With r²SCAN, we obtain for Ca2Fe2Si2N (C2/m) (remark: metallic, and in good metals electrons carry most of the heat) a bulk over shear modulus of 1.41, a longitudinal sound speed of 6.60 km/s, a transverse sound speed of 3.98 km/s, a mean sound speed of 4.41 km/s, a Debye temperature of 520 K and a minimum lattice thermal conductivity of 1.3 W/(m K).
Calculations on RbAg4Br7 (Immm) with HSE yield a calculated band gap of 0.00 eV.
With r²SCAN, we obtain for IrPd2Zn8 (Immm) an electrons per atom (filled shells, Ir 5d) of 8.6, a band centre from the Fermi level (filled shells, Ir 5d) of -2.73 eV, an electrons per atom (filled shells, Pd 4d) of 9.6, a band centre from the Fermi level (filled shells, Pd 4d) of -3.52 eV, an electrons per atom (filled shells, Zn 3d) of 10 and a band centre from the Fermi level (filled shells, Zn 3d) of -7.57 eV.
Calculations on Y3Os4Ge13 (Pm-3n) with r²SCAN yield a bulk modulus of 128 GPa.